{"formula": "Pr4CuO7", "sg": "C2/m, No. 12", "xc": "DFT-r2SCAN", "net moment without 4f moments [μB per formula unit]": 0.00}
{"formula": "V2Mo6Cr", "sg": "P-3m1", "xc": "DFT-r2SCAN", "interband ε2 (3 eV)": 25, "interband ε2 (5 eV)": 16}
{"formula": "Sr3CrN3", "sg": "P6_3/m, No. 176", "xc": "DFT-r2SCAN", "nearest neighbours (Cr–N) [Å]": 1.71, "nearest neighbours (Sr–N) [Å]": 2.66}
{"formula": "Mo4Ni2C", "sg": "Fd-3m", "xc": "DFT-r2SCAN", "plasma energy [eV]": 3.7, "root mean square Fermi speed [×10⁶ m/s]": 0.32, "coupling weighted logarithmic mean phonon energy [meV]": 20, "coupling weighted root mean square phonon energy [meV]": 27, "lambda times mean square phonon energy [meV²]": 450, "phonon energy below which half of lambda lies [meV]": 18}
{"formula": "SrCu2O4", "sg": "I4_1/a, No. 88", "xc": "DFT-r2SCAN", "hole mass (in the ab plane) [m_e]": 10, "hole mass (along c) [m_e]": 9.8}
{"formula": "K2PuO2Cl4", "sg": "C2/m, No. 12", "xc": "DFT-HSE06", "computed band gap [eV]": 2.62}
{"formula": "La2Pd2GeAs", "sg": "P-6m2, No. 187", "xc": "DFT-r2SCAN", "states at the Fermi level per eV per atom of its element (As 4p)": 0.28}
{"formula": "CoGe", "sg": "Pnma, No. 62", "case": "lattice fixed to that of CoSi", "xc": "DFT-HSE06", "net moment [μB per atom]": 0.28}